Computed values

Crystal, Symmetry, Method, Remark, Result
hexagonal VB2, -, HSE, -, unit cell volume (Z = 1) 22.85 Å³; volume per atom 7.616 Å³
ZrOTe, "P4/nmm, No. 129", r²SCAN+D3, -, volume of the unit cell (6 atoms) 118.9 Å³; volume per atom 19.81 Å³
ZrRh2, "Pnma, No. 62", GGA-PBEsol, -, cell volume V (12 atoms) 188.4 Å³
Ga3AlP4, "P3m1, No. 156", GFN1-xTB (tight binding), -, cell volume V 177.9 Å³; number of formula units Z 1; volume per atom 22.23 Å³
InSbSSe2, P3m1, optPBE-vdW, -, unit cell volume 134.3 Å³; number of formula units Z 1
TiPtSi, Pnma, PET-OMAD-S (machine-learned potential), -, unit cell volume (Z = 4) 174.4 Å³
In7SnCAs7S32, P1, r²SCAN+rVV10, -, unit-cell volume (Z = 1) 1191 Å³
Ni3B2, "Fm-3m, No. 225", r²SCAN, -, cell volume V (Z = 28) 1179 Å³
Mn2CuBe6, "P-3m1, No. 164", r²SCAN, -, unit cell volume 167.9 Å³; number of atoms in the cell 18
Ti6C5S, "C2/m, No. 12", CHGNet 0.3.0 (machine-learned potential), -, cell volume V 265.2 Å³; number of atoms in the cell 24
Hf6Re2WPt3, "Cmmm, No. 65", GGA-PBEsol, -, volume of the unit cell (24 atoms) 419.0 Å³; volume per atom 17.46 Å³
Zr3ScPt4Pd8, I4/mmm, GGA-PBEsol, -, volume of the unit cell 500.0 Å³; number of formula units Z 2
LuCuGa, "P63/mmc, No. 194", HSE, -, unit cell volume (6 atoms) 110.8 Å³
Mg5S3Te2, "Immm, No. 71", PET-OMat-S (machine-learned potential), -, conventional cell volume 426.8 Å³; number of formula units Z 2; volume per atom 21.34 Å³
ZnMoO4, "Cmcm, No. 63", r²SCAN, -, unit-cell volume (Z = 4) 313.0 Å³
ZrTa3Pt2Ge4, "Cm, No. 8", HSE, -, unit cell volume 334.4 Å³; number of atoms in the cell 20; volume per atom 16.72 Å³
Zn2HgS2Se, "P3m1, No. 156", TPSS, -, unit cell volume 138.4 Å³; number of atoms in the cell 6; volume per atom 23.07 Å³
CrFe2Ru, "I-4m2, No. 119", PET-OMat-S (machine-learned potential), -, volume of the conventional unit cell (Z = 2) 94.94 Å³; volume per atom 11.87 Å³
Au3Sn, "P63/mmc, No. 194", revTPSS, doubtful: it relaxed to a cell whose proportions differ from the given one's by over 8%, cell volume (8 atoms) 148.2 Å³
InVO4, Pnc2, r²SCAN, -, unit cell volume (12 atoms) 136.7 Å³; volume per atom 11.39 Å³
Ca3Mn2B10, "P2/m, No. 10", r²SCAN, -, unit cell volume 155.2 Å³; number of atoms in the cell 15
Mo2Pb3Sb, Fmm2, GGA-PBEsol, -, unit cell volume 520.4 Å³; number of formula units Z 4
CdO, "Fm-3m, No. 225", BEEF-vdW, -, unit cell volume 111.4 Å³; number of atoms in the cell 8
Zr6N7, "C2/m, No. 12", r²SCAN, -, unit cell volume 371.3 Å³; number of atoms in the cell 26
AuCuF6, "P21/c, No. 14", PET-MAD-S 1.6 (machine-learned potential), -, volume of the unit cell (16 atoms) 223.1 Å³; volume per atom 13.95 Å³
ScTaN2, "P63/mmc, No. 194", r²SCAN, -, cell volume 88.56 Å³; number of formula units Z 2
InGaSbAs, Pmm2, PET-OMat-S (machine-learned potential), -, unit-cell volume 119.4 Å³; number of atoms in the cell 4; volume per atom 29.86 Å³
Ta3W4Mo, "P4/mmm, No. 123", r²SCAN, -, unit cell volume (Z = 1) 132.2 Å³; volume per atom 16.52 Å³
Ta5CrC6, Cmmm, WC, -, volume of the conventional unit cell (Z = 2) 257.6 Å³
CrNbN2, P3m1, MACE-MPA-0 (machine-learned potential), -, cell volume 45.66 Å³; number of formula units Z 1
Ni9InSb2, "P-3m1, No. 164", SOGGA11, -, conventional cell volume (Z = 1) 167.3 Å³
Cu2Au3In, "Cmmm, No. 65", r²SCAN, -, cell volume V (24 atoms) 388.6 Å³; volume per atom 16.19 Å³